Formula, Space group, System, Theory, Result
dolomite-type MgSn(BO3)2, -, -, "derived from HSE06, and from the study of self-trapping (r2SCAN, with the carrier's self-interaction removed), with any spin-orbit correction", theoretical band gap (including any spin-orbit correction) minus the self-trapped electron level depth 3.71 eV
trigonal TlGaZrBr6, P-31c, -, r2SCAN+rVV10, theoretical minimum direct band gap with spin-orbit coupling 2.11 eV
trigonal Zr3C2, P-3m1, -, HSE, V/N 16 Å³/atom
CaV0.25Sc1.75O4, P21/c, random alloy, r2SCAN+U, mixing energy 5.9 meV/atom; alloy interaction parameter 0.190 eV per shared site; ρ 4.00 g/cm³; unit-cell volume increase over the Vegard value 0.1 %
CaAgBi, P63mc, "La on Ca's site, in the growth that favours it most", r2SCAN+rVV10 with HSE06 band edges, ΔEf(q = +1) with the Fermi energy at the VBM 0.72 eV; ΔEf(q = 0) with the Fermi energy at the VBM 0.84 eV
monoclinic Mn5Co3B8, Cm, -, PBEsol+DMFT, largest local d moment surviving at long times in the paramagnet 1.569 Bohr magnetons; highest instantaneous on-site magnetic moment of the d electrons 2.338 Bohr magnetons
monoclinic La3Pt2Ge4, C2/m, -, r²SCAN, theoretical bandgap energy 0.0 eV
GaSb0.111As0.889, F-43m, random solid solution, r2SCAN+rVV10, mean first-shell distance R for Ga–Sb pairs 2.59 angstrom; mean first-shell distance R for Ga–As pairs 2.45 angstrom